Computed values

Q: What does PBEsol give for the Ba-Sr-Na compound Ba₂SrNa (Pmmm, orthorhombic) (lattice fixed to that of Ba₂SrCa)?
A: The electron-phonon coupling constant λ is 0.299 and the electrons' mean free path at 300 K is 6.319 nm.

Q: What does r²SCAN give for the Ti-Zr-Zn compound TiZrZn₂ (Fm-3m, cubic) (remark: doubtful: two programs disagree under PBEsol)?
A: The electron-phonon coupling constant λ is 0.078.

Task: estimate the PBEsol result for Ag (Fm-3m) (+2% uniaxial strain along [110], other dimensions held).
Answer: electron-phonon coupling constant λ 0.133 and electrons' mean free path at 300 K 49.26 nm
Experiment gives unstrained Ag (Fm-3m) an electron–phonon coupling constant of 0.11 (tunnelling).